Simulation summary

compound & symmetry & case & functional & result \\
\hline
CsLiMoF6 & C2, No. 5 & - & r2SCAN+U & electron DOS effective mass 23 m_0; CB effective density of states at room temperature 2.8e+21 cm⁻³; energy offset of the next same-spin conduction band 2.90 eV; energy separation to the opposite-spin conduction band minimum 1.10 eV; m*_DOS,h 21 m_0; NV (300 K) 2.5e+21 cm⁻³ \\
Ca3Cu2Zn2As4 & P-3m1, No. 164 & La substitutional on Ca (La_{Ca}), site 1a at 0 0 0 & r2SCAN with HSE06 band edges & (+/0) level relative to the valence band maximum 0.35 eV; (+/0) level's depth below the conduction band minimum 0.32 eV \\
BaMg4Ge3 & P4/mmm & (102) surface, ending in Mg over Ge & DFT (r2SCAN) & surface energy 0.7 J m-2 \\
BeCd4SeTe4 & Imm2 & - & DFT (r2SCAN) & formation energy per atom -0.5 eV/atom \\
Ca5Mo2N7 & P-1, No. 2 & - & DFT (r2SCAN) & C24 -2.5 GPa; C25 9.4 GPa; C26 -9.2 GPa; C34 10.6 GPa; C35 11.5 GPa; C36 3.9 GPa \\
Y2Ni2In & Cmmm, No. 65 & - & DFT-PBEsol & net magnetization 0.0 Bohr magnetons per atom \\
Cs3Sr(AsO4)2 & C2/m, No. 12 & - & DFT (r2SCAN) & net magnetization 0.1 Bohr magnetons per atom \\
LiTlZnTe2 & C2/m, No. 12 & - & r2SCAN+rVV10 shifted to the HSE06 gap & refractive index extrapolated to infinite wavelength 2.92; high-frequency dielectric constant ε∞ 8.50; index of refraction at 589 nm 3.44; birefringence in the long-wavelength limit 0.228; birefringence at 589 nm 0.419; direct-transition absorption onset at α = 1 × 10⁴ cm⁻¹ 2.19 eV \\